Simulation summary

When Li3PdTe2 (Immm) is calculated with r2SCAN, the unit cell volume is 270.2 Å³, the number of formula units Z is 2 and the volume per atom is 22.52 Å³.

We ran PBEsol on InB5P2Sb4 (P3m1) and found that its unit cell volume is 215.0 Å³, its number of atoms in the cell is 12 and its volume per atom is 17.92 Å³.

When orthorhombic MnCoSi (Pnma) is calculated with LDA, the unit cell volume is 130.2 Å³ and the number of formula units Z is 4.

We ran PET-OMat-S (machine-learned potential) on rhombohedral CsScSe<sub>2</sub> (R3m) and found that its unit cell volume (hexagonal axes, 12 atoms) is 357.8 Å³.

We ran r²SCAN+rVV10 on Tl3AsS3 (R3c) and found that its unit cell volume (hexagonal axes, 42 atoms) is 1163 Å³.

We ran r2SCAN on orthorhombic TiMoNiCo<sub>5</sub> (Pmm2) (remark: doubtful) and found that its unit cell volume is 93.03 Å³ and its number of formula units Z is 1.

When Pt is calculated with PBE, the unit cell volume is 62.59 Å³ and the number of atoms in the cell is 4.

When monoclinic Ta<sub>4</sub>CoNiAl<sub>6</sub> (P2/m) is calculated with MACE-MPA-0 (machine-learned potential), the unit cell volume (Z = 1) is 177.5 Å³.

When NiAs-type MgO is calculated with LDA, the unit cell volume (4 atoms) is 36.58 Å³ and the volume per atom is 9.146 Å³.

We ran PBE on CuPt-ordered InGaSb2 (R3m) and found that its unit cell volume (hexagonal axes) is 397.8 Å³ and its number of atoms in the cell is 12.

When monoclinic Cs<sub>4</sub>Bi<sub>2</sub>O<sub>5</sub> (C2/m) is calculated with r²SCAN+rVV10, the unit cell volume is 571.6 Å³, the number of formula units Z is 2 and the volume per atom is 25.98 Å³.

We ran r2SCAN on diamond cubic Sn and found that its unit cell volume is 282.9 Å³ and its number of atoms in the cell is 8.

We ran r2SCAN on triclinic K<sub>4</sub>IrO<sub>5</sub> (P-1) and found that its unit cell volume is 323.2 Å³, its number of formula units Z is 2 and its volume per atom is 16.16 Å³.

We ran HSE06 on Tl2SeBr6 (I4/m) and found that its unit cell volume (18 atoms) is 594.5 Å³.

We ran rev-vdW-DF2 on 1T-TiS<sub>2</sub> (P-3m1) and found that its unit cell volume (3 atoms) is 55.75 Å³ and its volume per atom is 18.58 Å³.

We ran r²SCAN+rVV10 on monoclinic ZrTe<sub>2</sub>Se (P2<sub>1</sub>/m) and found that its unit cell volume is 224.0 Å³ and its number of formula units Z is 2.